Computed values

HSE06 predicts that CsUSe2 (cesium uranium selenide) in P63/mmc has a calculated smallest valence-to-conduction band separation at the same k-point of 0.67 eV. PET-OMat-S (machine-learned potential) predicts that intermetallic Mg2Ir2Ga3 in C2/m has a G_VRH of 38.97 GPa, an E_Hill of 102.0 GPa, a Poisson's ratio (Hill) of 0.308, a longitudinal sound velocity vl (polycrystalline) of 4.007 km/s, a transverse elastic wave velocity in the polycrystal of 2.109 km/s and a Debye temperature from elastic constants of 271.0 K. r2SCAN and r2SCAN+rVV10 predicts that arsenic triselenide in P-1 has a static k value of 9.1. In the lab, As2Se3 (amorphous) shows a static permittivity of 8.87 (298 K, at wavelength 10^8 um (about 3 MHz)). r2SCAN + spin-orbit coupling predicts that hole transport in CaBi2O5 (calcium bismuth oxide) in Cmcm (remark: The undoped crystal's own electrons and holes change the coefficient by 10 μV/K or more up to 10²¹ per cm³ at 300 K, up to 10²¹ at 600 K and up to 10²¹ at 900 K, and the second set's often at heavier doping and lower temperature too. Those values, of which some even have their sign reversed, hang on the overlap, and on giving electrons and holes the same relaxation time. r2SCAN can close a real gap. HSE06 gives these bands no gap) has a Seebeck coefficient at 900 K and a carrier concentration of 1e+18 cm⁻³ of -6 μV/K, a Seebeck coefficient at 900 K and a carrier concentration of 1e+19 cm⁻³ of -6 μV/K and a Seebeck coefficient at 900 K and a carrier concentration of 1e+20 cm⁻³ of -6 μV/K. r2SCAN+rVV10 gives CsTlSnSe3 (cesium thallium tin selenide) in C2/m a tin 5s band centre (filled states only, valence band top at zero) of -7.71 eV, a n(Sn 5p) per atom summed over filled states of 2.1, a n(Se 4p) per atom summed over filled states of 4.6 and a selenium 4p band centre (filled states only, valence band top at zero) of -1.57 eV. r2SCAN + spin-orbit coupling predicts that hole transport in CdAl4Sb4S in R3m (remark: The undoped crystal's own electrons and holes change the coefficient by 10 μV/K or more up to 10¹⁸ per cm³ at 900 K, and the second set's often at heavier doping and lower temperature too. Those values hang on the gap, and on giving electrons and holes the same relaxation time. r2SCAN usually makes a gap too narrow. HSE06 gives these bands a gap of 1.14 eV) has a (S²σ/τ)_max at T = 300 K subject to abs(S) ≥ 100 μV/K of 2.5 ×10¹⁰ W/(m K² s), a (S²σ/τ)_max at T = 600 K subject to abs(S) ≥ 100 μV/K of 5.1 ×10¹⁰ W/(m K² s) and a (S²σ/τ)_max at T = 900 K subject to abs(S) ≥ 100 μV/K of 17 ×10¹⁰ W/(m K² s). r2SCAN + spin-orbit coupling gives hole transport in C4H6N11NaO2 in C2/c a Seebeck coefficient at 900 K and a carrier concentration of 1e+18 cm⁻³ of 728 μV/K, a Seebeck coefficient at 900 K and a carrier concentration of 1e+19 cm⁻³ of 530 μV/K, a Seebeck coefficient at 900 K and a carrier concentration of 1e+20 cm⁻³ of 331 μV/K and a Seebeck coefficient at 900 K and a carrier concentration of 1e+21 cm⁻³ of 129 μV/K. r2SCAN predicts that Mg3Zr2In3 in Pmmm has a density of electronic states at εF of 0.34 per eV per atom. PBEsol predicts that ordered In0.5Al0.5Sb in Cm has a calculated band gap of 0.00 eV. r2SCAN+rVV10 predicts that amorphous Sn63In37 oxide (remark: a learned potential made the glass) has a harmonic vibrational heat capacity per unit mass at 500 K of 0.431 J g⁻¹ K⁻¹ and a harmonic vibrational heat capacity per unit mass at 600 K of 0.444 J g⁻¹ K⁻¹. HSE06 gives a substitutional Cu impurity at the Mo site (CuMo) in 2H-molybdenum disulfide a (0/-1) thermodynamic transition level above the valence band edge of 0.44 eV, a (0/-1) thermodynamic transition level below the conduction band edge of 1.01 eV, a (-1/-2) thermodynamic transition level above the valence band edge of 1.11 eV and a (-1/-2) thermodynamic transition level below the conduction band edge of 0.34 eV. r2SCAN+rVV10 gives hexagonal graphite (carbon) a combined compliance S11 + S12 (0 K) of 0.79 1/TPa, a s13(0 K) of 0.09 1/TPa and a s33(0 K) of 25.5 1/TPa.